{"compound": "In3GaN3Sb", "space_group": "R3m", "method": "r2SCAN+SOC", "volume of the unit cell (hexagonal axes) [Å³]": 440.9, "number of atoms in the cell": 24}
{"compound": "cubic CaHfO3", "method": "DFT (PBE)", "unit cell volume [Å³]": 69.96, "number of atoms in the cell": 5, "volume per atom [Å³]": 13.99}
{"compound": "CaRuGa2", "space_group": "P4/mmm, No. 123", "method": "optB88-vdW", "volume of the unit cell (4 atoms) [Å³]": 71.72}
{"compound": "La2HfO4", "space_group": "C2/m, No. 12", "method": "r2SCAN meta-GGA", "unit cell volume [Å³]": 494.2, "number of atoms in the cell": 28}
{"compound": "Si5C4Ge", "space_group": "P3m1, No. 156", "method": "MACE-MPA-0 (machine-learned potential)", "unit-cell volume [Å³]": 125.0, "number of formula units Z": 1}
{"compound": "Cs2AgAuBr6", "space_group": "I4/mmm, No. 139", "method": "rev-vdW-DF2", "cell volume V [Å³]": 668.2, "number of atoms in the cell": 20, "volume per atom [Å³]": 33.41}
{"compound": "Zr2Co2Au", "space_group": "P4/mbm, No. 127", "method": "DFT (PBEsol)", "conventional cell volume [Å³]": 156.2, "number of formula units Z": 2}
{"compound": "MnIrNiAl", "space_group": "Pmmm, No. 47", "method": "PET-OMat-S (machine-learned potential)", "conventional cell volume (4 atoms) [Å³]": 52.45}
{"compound": "Cu2HgI3Cl", "space_group": "Cm, No. 8", "method": "r2SCAN+rVV10", "unit cell volume [Å³]": 424.3, "number of formula units Z": 2}
{"compound": "L11 PtCu", "method": "DFT (PBE)", "unit cell volume (hexagonal axes) [Å³]": 83.86, "number of formula units Z": 3, "volume per atom [Å³]": 13.98}
{"compound": "Pd2Co3", "space_group": "R-3m, No. 166", "method": "DFT (PBE)", "volume of the unit cell (hexagonal axes, Z = 3) [Å³]": 193.6, "volume per atom [Å³]": 12.90}
{"compound": "LiGaCl4", "space_group": "C2/m, No. 12", "method": "MACE-MPA-0+D3(BJ) (machine-learned potential)", "unit cell volume [Å³]": 254.0, "number of formula units Z": 2}
{"compound": "NaBaAgGeSe4", "space_group": "I-4, No. 82", "method": "HISS", "unit cell volume [Å³]": 443.0, "number of formula units Z": 2}
{"compound": "BaO", "space_group": "P4_2/mnm, No. 136", "method": "DFT (PBEsol)", "unit cell volume [Å³]": 211.0, "number of formula units Z": 4}
{"compound": "Cd2GeS4", "space_group": "I-42m", "method": "r2SCAN meta-GGA", "volume of the unit cell [Å³]": 356.1, "number of formula units Z": 2, "volume per atom [Å³]": 25.44}
{"compound": "Cs2CuSbF6", "space_group": "P4/mmm, No. 123", "method": "SevenNet-0 (machine-learned potential)", "unit cell volume (10 atoms) [Å³]": 208.4}
{"compound": "Ta4AlSn", "space_group": "I422, No. 97", "method": "DFT-LDA", "cell volume V [Å³]": 210.4, "number of formula units Z": 2, "volume per atom [Å³]": 17.53}
{"compound": "CuAu-type InGaP2", "method": "DFT (PBEsol)", "unit cell volume [Å³]": 90.17, "number of atoms in the cell": 4, "volume per atom [Å³]": 22.54}
{"compound": "B2Al4N3As3", "space_group": "P3m1, No. 156", "method": "vdW-DF2", "cell volume V (12 atoms) [Å³]": 186.4, "volume per atom [Å³]": 15.53}
{"compound": "ZnS", "space_group": "P3m1, No. 156", "method": "r2SCAN meta-GGA", "volume of the conventional unit cell (16 atoms) [Å³]": 312.8, "volume per atom [Å³]": 19.55}
{"compound": "YBiCo2Se5", "space_group": "P2_1/m, No. 11", "method": "r2SCAN+U+rVV10", "unit-cell volume (18 atoms) [Å³]": 477.9}
{"compound": "Ba2NbO4", "space_group": "I4/mmm, No. 139", "method": "DFT (PBEsol)", "cell volume V (Z = 2) [Å³]": 219.7}
{"compound": "Sr2Pt4Ga3Al", "space_group": "P-4m2", "method": "r2SCAN meta-GGA", "unit cell volume [Å³]": 195.4, "number of formula units Z": 1, "volume per atom [Å³]": 19.54}
{"compound": "Ca3STe2", "space_group": "I4/mmm, No. 139", "method": "DFT (PBEsol)", "unit-cell volume (Z = 2) [Å³]": 339.8}